DFT results

r²SCAN gives Li$_2$CeCoH$_8$ (lithium cerium cobalt hydride) (P$\bar{3}$m1, #164) a magnetic moment on the cerium atom of 0.95 μ_B.

DD-RSH-CAM gives Sc on W's site in 2H-WSe2 (P63/mmc) (remark: further charges may be stable) a ZPL energy for electron capture by the 0 charge state of 1.04 eV, a relaxation energy for electron capture in charge state 0 of 0.02 eV, a free-to-bound emission peak (radiative electron capture, initial q = 0) of 1.02 eV and a PL band width W(300 K) for electron capture by the 0 state of 0.08 eV.

r²SCAN predicts that K$_2$Zr$_6$O$_{13}$ (potassium zirconium oxide) (C2/m, #12) has a formation energy of -3.43 eV atom⁻¹.

r2SCAN + spin-orbit coupling gives VWF$_6$ (vanadium tungsten fluoride) (R$\bar{3}$, #148) a magnetocrystalline anisotropy K of -38.1 MJ/m³, a magnetic anisotropy ΔE of -13 meV per magnetic atom and a magnetization due to electron spin of 0.54 T.